Cu3AgMo2Nb2 [P4mm, No. 99], +1.6% biaxial strain in the (001) plane / PBEsol / cell volume per atom: 15.2 Å³/atom
AlHfSc2C [P4/mmm, No. 123] / r²SCAN / cell volume per atom: 17.9 Å³/atom
AlSc3N [Cmmm, No. 65] / HSE06 / cell volume per atom: 17.3 Å³/atom
SrHOI [P63mc, No. 186] / PBEsol / cell volume per atom: 21.9 Å³/atom
TiSr2Na4As4 [Cmc21, No. 36] / HSE06 / cell volume per atom: 27.4 Å³/atom
Pd2UGe2 [I4/mmm, No. 139] / r²SCAN / cell volume per atom: 18.5 Å³/atom
VMo4 [R-3m] / r²SCAN / cell volume per atom: 15.1 Å³/atom
CuLuPbSe3 [Cmcm, No. 63] / r²SCAN / cell volume per atom: 23.6 Å³/atom
Pd4La2SbAs3 [P-4m2, No. 115] / r²SCAN / cell volume per atom: 20.6 Å³/atom
HfTaV4 [F-43m] / HSE06 / cell volume per atom: 15.3 Å³/atom
TlPu2I6 [P-31m] / r2SCAN+rVV10 / cell volume per atom: 45.5 Å³/atom
Ag2Mg2Sr [I4/mmm, No. 139] / r²SCAN / cell volume per atom: 24.9 Å³/atom